First-principles data

Within r2SCAN, Ba2AmOsO6 [Fm-3m] is found to have a spontaneous magnetization of 0.23 T and a spin polarization of the density of states at the Fermi level of 100 %.

Y3Co8Ni [R-3m] was studied in r2SCAN, where its spontaneous magnetization equals 0.74 T and its spin polarization of the density of states at the Fermi level equals -49 %.

Ra2CaPtO6 [Fm-3m] was studied in r2SCAN, where its spontaneous magnetization equals 0.15 T and its spin polarization of the density of states at the Fermi level equals -100 %.

KV5S8 [Cm] was studied in r2SCAN, where its spontaneous magnetization equals 0.091 T.

Within r2SCAN, Y2AuSi2 [C2/m] is found to have a spontaneous magnetization of 0.067 T and a spin polarization of the density of states at the Fermi level of -45 %.

Within r2SCAN, TiNi2Rh [P4/mmm] is found to have a spontaneous magnetization of 0.17 T and a spin polarization of the density of states at the Fermi level of -58 %.

Within r2SCAN+rVV10, ReH6Cl12 [P-1] is found to have a spontaneous magnetization of 0.029 T.

Within r2SCAN+U, LiAc2MoO6 [P21/c] is found to have a spontaneous magnetization of 0.089 T.

NaCaPuCl6 [P-31c] was studied in r2SCAN+rVV10, where its spontaneous magnetization equals 0.23 T.

Within r2SCAN+U, MgV2O2F6 [P1] is found to have a spontaneous magnetization of 0.15 T.

Within r2SCAN+U, RbNiAsF6 [P3] is found to have a spontaneous magnetization of 0.15 T.

Within r2SCAN, LaYAl2 [Amm2] is found to have a spontaneous magnetization of 0.034 T and a spin polarization of the density of states at the Fermi level of 2 %.